According to r2SCAN+rVV10, CsTh2AsP2 in P-3m1, #164 (elements: metals) has an energy of the cheapest swap of two unlike atoms of 4.66 eV.
At the vdW-DF3-opt2 level, CaN2Cl2 in C2/m, #12 shows a lowest optical phonon at the zone centre (negative if imaginary) of 34.77 cm⁻¹.
According to r2SCAN+rVV10 with HSE06 band edges, MoSe2 on WTeSe has an electron barrier from the lower sheet into the upper of 0.0892 eV.
According to SCAN+rVV10, MgCd3Te4 in P-43m, #215 has a formation energy of -0.6 eV per atom.
According to PBEsol, the (110) face of MgZr8 in Cmcm, #63 has a surface energy of 1.7 J/m².
According to r2SCAN, K3NaCu2P2 in Pm, #6 has a distance to the next valence band of 0.15 eV.
At the r2SCAN+rVV10 with HSE06 band edges level, In on the Te site (InTe) in chalcopyrite silver indium ditelluride shows a zero phonon line (hole capture at charge 0) of 0.50 eV, a relaxation energy (hole capture at charge 0) of 0.13 eV, a mean phonon energy (hole capture at charge 0) of 11 meV, a lower bound on the Huang Rhys factor (hole capture at charge 0) of 12.4, a classical barrier to nonradiative capture (hole capture at charge 0) of 0.26 eV and an emission peak if radiative (hole capture at charge 0) of 0.37 eV.
According to r2SCAN, amorphous Ta–La–O (22.6 at.% Ta, 8.4 at.% La and 69 at.% O) (remark: a learned potential made the glass) has a static dielectric constant of 17.3.
At the r2SCAN+rVV10 level, Ca2OI2 in Ibam shows a bulk modulus of 20 GPa.
At the r2SCAN level, LaCoIr in C2/m, #12 shows a plasma frequency of 2.13 eV, a rms Fermi velocity of 2.57 ×10⁵ m/s, a resistivity times mean free path of 30.3 ×10⁻¹⁶ Ω m², a lowest plasma frequency of 1.88 eV, a highest plasma frequency of 2.31 eV and a resistivity times mean free path along best axis of 26.1 ×10⁻¹⁶ Ω m².
According to r2SCAN+rVV10, Ba2RuCuN in P4/mmm, #123 has a shear modulus of 30.2 GPa, a Young's modulus of 78.4 GPa, a Poisson ratio of 0.30, a density of 6.20 g/cm³, a hydrostatic bulk modulus of 58.1 GPa and a universal anisotropy index of 4.1.
According to r2SCAN+SOC, Fe3Ir8 in C2/m, #12 has a magnetic anisotropy constant of 2.83 MJ/m³, a magnetic anisotropy energy of 0.89 meV per magnetic atom, a magnetic anisotropy field of 29 T, a magnetic hardness parameter of 7.66, a bound on the energy product of 12 kJ/m³ and a spin magnetisation of 0.25 T.
According to r2SCAN+rVV10 shifted to the HSE06 gap, FrTiTe2 in C2/c, #15 has a refractive index at long wavelengths of 2.32, an electronic permittivity of 5.36, a refractive index at 589 nm of 2.60, a birefringence at long wavelengths of 0.370, a birefringence at 589 nm of 0.698 and an onset of direct absorption at 1 per μm of 2.28 eV.
According to r2SCAN, YAuS2 in Pnma, #62 has a mean Bader basin volume (Y) of 14.6 Å³, a mean Bader basin volume (Au) of 27.0 Å³ and a mean Bader basin volume (S) of 27.2 Å³.
According to r2SCAN+rVV10, amorphous Zn–Ge–Hf–Sn–O (19.5 at.% Zn, 8.8 at.% Ge, 6.8 at.% Hf, 4.8 at.% Sn and 60.2 at.% O) (remark: a learned potential made the glass) has a density of 6.34 g/cm³.
According to r2SCAN+rVV10, Fm-3m Pt(100) on P4/mmm BaNb4O6(001) has a work of separation of 2.43 J/m², a shortest distance across of 2.51 Å and a contact potential of 2.68 eV.
According to LDA, Si2Br in R-3m, #166 (in the Si2Cl lattice) has a computed band gap of 0.7 eV.
According to r2SCAN shifted to the HSE06 gap, Rb4K3AgF8 in R-3m, #166 has a refractive index at long wavelengths of 1.46, an electronic permittivity of 2.12, a refractive index at 589 nm of 1.46, a birefringence at long wavelengths of 0.000, a birefringence at 589 nm of 0.000 and a Abbe number of 81.
At the r2SCAN level, Sc2Nb3Si4 in P21/c, #14 shows a states at the Fermi level of 0.42 per eV per atom.
At the r2SCAN level, ScPtGe in P63mc, #186 shows a reflectance (450 nm) of 46 %, a reflectance (550 nm) of 45 %, a reflectance (633 nm) of 39 % and a reflectance (650 nm) of 37 %.
According to r2SCAN+U, Li2TiV3O8 in R-3m, #166 has a mean Bader charge (Li) of 0.90 e, a mean Bader charge (Ti) of 2.34 e, a mean Bader charge (V) of 2.02 e and a mean Bader charge (O) of -1.28 e.
At the r2SCAN level, CsRuH2F8 in C2/m, #12 shows a quadrupole coupling size (Ru) of 40.6 MHz, a highest NQR line (Ru) of 11.9 MHz, a field gradient Vzz (H) of 3.55 ×10²¹ V/m², a field gradient's asymmetry (H) of 0.00, a quadrupole coupling size (H) of 0.246 MHz and a highest NQR line (H) of 0.184 MHz.
At the r2SCAN+rVV10 with HSE06 band edges level, In substituting for Cd (InCd) in CdZnSe2 in Cm, #8 (2a (0, 0, 0)) shows a transition level above valence band (+1/0) of 1.83 eV and a transition level below conduction band (+1/0) of 0.02 eV.
At the r2SCAN+rVV10 level, the (10-1) face of C5H6O6U in P21/c, #14 (terminated by a half layer of O over H (out of HCO2), O (out of UH2C3O2), a half layer of H, UH2C3O (out of UH2C3O2), CO, CO2 (out of HCO2), H, a half layer of O and H, from the bulk band edges) shows a surface electron affinity of 5.0 eV.